Simulation summary

- CdSn5O6 in No. 25, nanosheet, 1 layer: DFT-LDA cleavage energy 0.56 J/m2
- AgV3Se6 in No. 162: r²SCAN+rVV10 density 5.79 g/cm³, energy above competing phases 46 meV/atom, cohesive energy 4.16 eV/atom, states at Fermi level 0.38 per eV per atom
- KCuH3 in No. 221: r2SCAN meta-GGA density 3.50 g/cm³, cohesive energy 2.36 eV/atom, states at Fermi level 0.138 per eV per atom
- lithium hexafluoroniobate (LiNbF6) in No. 148: DD-r²SCANH with spin-orbit coupling excess of the least direct gap over the band gap by DD-r2SCANH 0.05 eV
- UIn3 in No. 139: r2SCAN meta-GGA formation energy -0.16 eV/atom [observed: UIn3 (AuCu3 type, Pm-3m): formation enthalpy = -63.7 kJ/mol (298 K, dynamic differential calorimetry)]
- In6SbAs2P3 in P31m, +2% biaxial strain in the (0001) plane: DFT (PBE) lattice constant a 7.657 Å, lattice constant c 7.071 Å, density 4.873 g/cm³, mean distance to the nearest neighbour 2.647 Å, shortest distance from As to its first shell of neighbours 2.670 Å, longest distance from As to its first shell of neighbours 2.702 Å
- Nb2BAs in No. 194: DFT (PBEsol) magnetic moment 0.00 μB/atom
- CdZnSe2 in P-4m2: DFT (PBEsol) lattice constant a 4.125 Å, lattice constant c 5.919 Å, density 5.536 g/cm³, mean distance to the nearest neighbour 2.500 Å, shortest distance from Zn to its first shell of neighbours 2.460 Å, longest distance from Zn to its first shell of neighbours 2.460 Å